Simulation summary

When IrCuZn2 (I4/mmm, #139) is calculated with DFT-r2SCAN, the ⟨V_Bader⟩(Ir) is 19.3 Å^3, the ⟨V_Bader⟩(Cu) is 11.4 Å^3 and the ⟨V_Bader⟩(Zn) is 10.8 Å^3.
When LaAg2Bi2 (Cmcm, #63) is calculated with r²SCAN+rVV10, the interband ε2 at 3 eV is 15 and the interband ε2 at 5 eV is 6.1.
We ran HISS on Pd2Ge (I4/mmm) and found that its near-Fermi-level density of states (DOS, window half-width ≈ 0.4 eV) is 0.246 states/eV per atom.
We ran r²SCAN+U on Ag2FeF5 (Immm, #71) and found that its isochoric specific heat capacity (298 K) is 0.482 kJ/(kg K).
When CuPt4 (I4/m, #87) (-0.8% (001) biaxial strain) is calculated with DFT-HSE06 (remark: without LO-TO splitting), the highest optical phonon frequency at Γ is 189 cm⁻¹.
We ran r²SCAN+rVV10 on In2GeSe5 (Cmce, #64) and found that its theoretical band gap is 1.31 eV.
When amorphous Se-Te-Ge (20 at.% Te and 15 at.% Ge, balance Se) is calculated with r²SCAN with HSE06's shift (remark: a learned potential made the glass), the refractive index n at λ = 1550 nm is 2.969.
We ran r²SCAN+rVV10 on KPaCl6 (C2/m, #12) and found that its ⟨V_Bader⟩(K) is 23.4 Å^3, its ⟨V_Bader⟩(Pa) is 17.5 Å^3 and its ⟨V_Bader⟩(Cl) is 34.3 Å^3.
We ran isotropic Eliashberg theory in r²SCAN on Be4Si2C5 (P-3m1) and found that its isotropic Eliashberg Tc (r2SCAN) is 9.3 K.
When Ba4Nd2Cu2O9 (P-4n2) is calculated with r²SCAN+U, the ⟨V_Bader⟩(Ba) is 23.9 Å^3, the ⟨V_Bader⟩(Nd) is 16.3 Å^3, the ⟨V_Bader⟩(Cu) is 10.3 Å^3 and the ⟨V_Bader⟩(O) is 14.3 Å^3.
When RbCrIO6 (C2, #5) is calculated with DFT-r2SCAN, the average chromium spin moment with its induced spin polarisation included is 2 μB.
When Sc3Co4P4 (Immm, #71) (gap: HSE06) is calculated with r²SCAN, with independent particles, the thickness needed to block 193 nm light to OD 3 is 53 nm, the n_film(193 nm) is 2.01 and the imaginary part of the film's refractive index at 193 nm is 1.99.